Task: estimate the r2SCAN result for RhPd2Be3 [P-3m1, #164].
Answer: unit cell volume (6 atoms) 65.16 Å³

Q: What does r²SCAN+D4 give for Pt3AuBi5Te3 [P3m1]?
A: The conventional cell volume (Z = 1) is 319.7 Å³ and the volume per atom is 26.64 Å³.

Q: What does HSE06+D3 give for C4H6N6S3 [C2/c, #15]?
A: The volume of the conventional unit cell is 923.4 Å³ and the number of atoms in the cell is 76.

Q: What does r²SCAN+rVV10 give for CsLuF4 [Cmcm]?
A: The unit cell volume (24 atoms) is 498.7 Å³.

Task: estimate the HSE06+D3(BJ) result for Sc2SiGeSe6 [R3, #146].
Answer: unit cell volume (hexagonal axes) 695.3 Å³ and number of formula units Z 3

Q: What does PBEsol give for SrCaZrCrO6 [Pmmm, #47]?
A: The unit cell volume (10 atoms) is 122.7 Å³.

Task: estimate the PET-OMat-S (machine-learned potential) result for Ni3AgCu2Sn2 [Cmmm, #65].
Answer: unit cell volume 458.9 Å³ and number of atoms in the cell 32

Task: estimate the SevenNet-0 (machine-learned potential) result for Cr3Ni [Cmmm, #65] (remark: doubtful: it relaxed to a cell whose proportions differ from the given one's by over 8%).
Answer: unit-cell volume (Z = 2) 91.36 Å³

Task: estimate the PET-MAD-S 1.6 (machine-learned potential) result for HfZn5 [Cmmm, #65].
Answer: unit cell volume (12 atoms) 184.2 Å³

Task: estimate the PET-MAD-S 1.6 (machine-learned potential) result for W3Mo5N8 [Cm, #8].
Answer: cell volume (32 atoms) 323.4 Å³ and volume per atom 10.11 Å³

Task: estimate the SevenNet-0 (machine-learned potential) result for CsMgAgSe2 [Cmme, #67].
Answer: volume of the unit cell 638.9 Å³ and number of atoms in the cell 20

Task: estimate the vdW-DF-cx result for Ag3VO4 (silver orthovanadate) [C2/c, #15].
Answer: unit cell volume 450.9 Å³ and number of formula units Z 4